Computed values

According to DFT-r2SCAN, intermetallic YNi<sub>3</sub>Sn<sub>2</sub> (space group P6/mmm) has a formation energy per atom of -0.32 eV per atom.

At the OFR2 level, In<sub>2</sub>Al<sub>2</sub>N<sub>3</sub>As (space group Pm) shows a formation energy per atom of -0.36 eV per atom.

According to optB88-vdW, intermetallic V<sub>2</sub>Ir<sub>3</sub>Zn (space group P4/mmm) (remark: doubtful: it includes the strain energy of another functional's geometry) has a formation energy per atom of -0.51 eV per atom.

According to MACE-MPA-0 (machine-learned potential), Hf4Nb4ZnIn (space group Cmmm) has a formation energy per atom of -0.10 eV per atom.